formula, symmetry, system, functional, electronic specific heat coefficient [mJ/(mol K²)]
CaNb2O6Sr(100) slab, "I-42m, tetragonal", 8.4 Å film, PBEsol+DMFT, 20.58
S3SeV8, "I4mm, tetragonal", -, PBEsol+DMFT, 27.41
Ba3Nb2O9Sn, "P-3m1, trigonal", +2% biaxial strain in the (10-10) plane, PBEsol+DMFT, 24.66
CaCoIrSi2, "I-4m2, tetragonal", -, PBEsol+DMFT, 4.225
Zr2NbN3, P-3m1, -, PBEsol+DMFT, 5.436
W2Co3Cu, R-3m, -, PBEsol+DMFT, 30.348
CFe2NiZn, "P4/mmm, tetragonal", on the lattice of Fe2NiZnN, PBEsol+DMFT, 61.30
InSSeTi, "R3m, rhombohedral", -, PBEsol+DMFT, 6.780
Nb3Ge2, P4/mbm, "(100) surface, 3.4 Å film", PBEsol+DMFT, 16.595
Al4Co5Ru, "P4/mmm, tetragonal", at 5 GPa, PBEsol+DMFT, 36.35
MoS4Ta, "P-6m2, hexagonal", -1% uniaxial strain along [0001], PBEsol+DMFT, 5.928
RuSn2, "Fm-3m, cubic", -, PBEsol+DMFT, 6.600